At the r2SCAN+rVV10 level, Ni (110) on top of Cu₂CdSiTe₄ (110) (remark: this method failed a lab check: work of separation) shows a work of separation of 2.52 J/m².
At the hybrid DFT (HSE06) level, anti-ReO3 tricopper nitride ((110)-plane biaxial strain: +0.8%) shows a lowest optical phonon at the zone centre (negative if imaginary) of 103.8 cm⁻¹.
At the DFT (r2SCAN) level, Ti4SnBi (C2/m) shows a formation energy of -0.3 eV per atom.
According to DFT (r2SCAN), Ca₂ZnAsP (Cmc2₁, No. 36) has a hole mass (along a) of 0.25 m_e, a hole mass (along b) of 0.75 m_e and a hole mass (along c) of 1.1 m_e.
According to DFT (r2SCAN), Y₂MgZn₂ (Cmmm, No. 65) has a colour CIELAB (L*) of 79, a colour CIELAB (a*) of 3, a colour CIELAB (b*) of 3 and a colour CIELAB (C*) of 4.
At the r2SCAN+rVV10 level, ordered Cs₀.₅Li₀.₅Te (I4̄2d, No. 122) shows a reflectance (450 nm) of 13 %, a reflectance (550 nm) of 13 %, a reflectance (633 nm) of 7 % and a reflectance (650 nm) of 7 %.
According to DFT (r2SCAN), RuSi₃O₈ (Immm, No. 71) has a magnetic moment of 0.2 μB per atom.
According to hybrid DFT (HSE06), AgHg₂GaSe₄ (I4̄2m, No. 121) has a calculated least direct gap of 0.60 eV and a calculated band gap with spin-orbit coupling of 0.51 eV.
At the r2SCAN+rVV10 level, Ca2AuP (R3m) shows an energy above hull of 142 meV/atom, a cohesive energy of 3.92 eV/atom, a density of 4.83 g/cm³ and a formation energy with spin-orbit coupling of -0.949 eV/atom.
At the DFT (r2SCAN) level, Cu₄TiTe₄ (I4̄2m, No. 121) (remark: signs depend on the cell's orientation) shows an electrons' part of the Pockels coefficient (r63) of 4.30 pm/V and an electrons' part of the Pockels coefficient (r41) of 4.16 pm/V.
At the r2SCAN+U level, Rb₂CoF₆ (Fm3̄m, No. 225) shows an effective density of valence states at 300 K of 3e+21 per cm³, a distance to the next valence band of its spin of 0.00 eV and a distance to the valence top of the other spin of 0.43 eV.
According to r2SCAN with HSE06 band edges, the B self-interstitial (Bᵢ) in trimagnesium diborate (Pnnm, No. 58) (remark: further charges may be stable) has a zero phonon line (hole capture at charge 0) of 3.86 eV, a relaxation energy (hole capture at charge 0) of 1.23 eV, an emission peak if radiative (hole capture at charge 0) of 2.62 eV and an emission width at 300 K (hole capture at charge 0) of 0.94 eV.
According to DFT (r2SCAN), BiIn₃Te₂ (I4/mmm, No. 139) has a phonon-limited resistivity at 300 K of 24 μΩ cm.
According to r2SCAN+rVV10, C20H10F6 (C2/c) has an electron effective mass of 5.10 electron masses.
At the r2SCAN with HSE06 band edges level, a N-on-Ge antisite defect (N_Ge) in chalcopyrite BeGeN₂ shows a unpaired electrons (charge +1) of 0.00, a unpaired electrons (charge 0) of 1, a unpaired electrons (charge -1) of 0.00 and a unpaired electrons (charge -2) of 1.
According to DFT (r2SCAN), La₄Ru₂Rh (Fdd2, No. 43) has a nearest neighbours (La–Ru) of 2.49 Å and a nearest neighbours (La–Rh) of 2.90 Å.
According to r2SCAN+U, lepidocrocite (iron(III) oxyhydroxide) (Cmcm, No. 63) has a shear modulus of 72 GPa and a Young's modulus of 189 GPa.
According to DFT (r2SCAN), Ti₂AgAu (P4mm, No. 99) has a calculated band gap with spin-orbit coupling of 0.00 eV.
At the MACE-MPA-0 (machine-learned potential) level, Ag₄CuAl₅ (P6̄m2, No. 187) shows a lowest optical phonon at the zone centre (negative if imaginary) of 28.87 cm⁻¹.
At the r2SCAN+rVV10 with HSE06 band edges level, the Ni₃Sn₄ (100)/TlF (100) contact (remark: this method failed a lab check: a barrier's change between two metals on one substrate) shows a hole barrier of 2.94 eV.
According to r2SCAN+U, Ba3Fe2AlO9 (P-3m1) has a volume of 12 Å³ per atom.
According to DFT (r2SCAN), YSc2As3 (Immm) has an interband ε2 (0.5 eV) of 2.6, an interband ε2 (0.75 eV) of 0.41, an interband ε2 (1 eV) of 3.1, an interband ε2 (1.25 eV) of 16, an interband ε2 (1.5 eV) of 15 and an interband ε2 (2 eV) of 13.
According to r2SCAN+rVV10 with HSE06 band edges, SrS (100)/NaMgAs (001) has a valence offset (film less substrate) of -1.34 eV and a conduction offset (film less substrate) of 0.320 eV.
According to DFT (r2SCAN), Y6BS5 (C2/m) has a volume of 21 Å³ per atom.